DFT results

crystal & space group & system & method & remark & result \\
\hline
CsRb2PdF5 & No. 127 & - & r2SCAN meta-GGA & - & convex hull distance ΔE_hull 0.0 meV atom⁻¹; cohesive energy 3.69 eV atom⁻¹; density ρ 4.60 g/cm3 \\
Ca3PdAg2 & No. 123 & - & TM & - & V/N 23.4 Å³ per atom \\
alpha-Ta3Ge & - & T/K = 300 & r2SCAN meta-GGA & - & force from third-order IFCs as % of that from second-order IFCs at classical thermal displacements 12; percentage share of four-phonon interactions in the scattering of heat-conducting phonons 4; wave-like tunneling share of κ_L in percent 2 \\
Cmcm YGe(001) on P21/c La2Si2O7(001) & - & - & r2SCAN+rVV10 & this method failed a lab check: work of separation & ideal work of separation (W_sep) 1.11 J/m^2 \\
Sr2ScWO6 & No. 148 & - & r2SCAN+U & - & shear modulus 48.4 GPa; modulus of elasticity 132 GPa; Poisson coefficient 0.37; density ρ 6.42 g/cm3; bulk modulus 165 GPa; universal elastic anisotropy (A_U) 3.3 \\
CsNaLi4AsP & No. 25 & - & HSE06 hybrid DFT & - & lowest optical phonon frequency at Γ (imaginary shown as negative) 56.68 cm⁻¹ \\
(110) La5PtZn4 surface & No. 123 & thickness t = 10.5 Å & optB88-vdW & - & WF 3.08 eV \\
BaRh2Si2 & No. 139 & - & r2SCAN meta-GGA & - & electric field gradient (EFG) V_zz at silicon nuclei 1.40 ×10²¹ V/m²; (V_xx − V_yy)/V_zz at the Si site 0.00 \\
Rb2CdF4 & No. 139 & - & WC & without LO-TO splitting & highest Γ-point phonon frequency 412 cm⁻¹ \\
KIrSe2 & No. 164 & - & PBEsol0 & - & calculated lowest direct bandgap 2.830 eV; Voigt–Reuss–Hill shear modulus 39.06 GPa; VRH-averaged elastic modulus E 98.68 GPa; elastic constant C11 151.9 GPa; elastic constant C12 52.48 GPa; elastic constant C13 36.13 GPa \\
Nd6Ge3S14 & P3 & - & r2SCAN+rVV10 & - & formation enthalpy -1.74 eV atom⁻¹ \\
Gd2GeO5 & P21/c & - & r2SCAN meta-GGA & - & F_vib(50 K) 63 meV atom⁻¹; F_vib(100 K) 61 meV atom⁻¹; F_vib(200 K) 50 meV atom⁻¹; F_vib(298 K) 31 meV atom⁻¹; F_vib(600 K) -63 meV atom⁻¹; F_vib(1000 K) -244 meV atom⁻¹ \\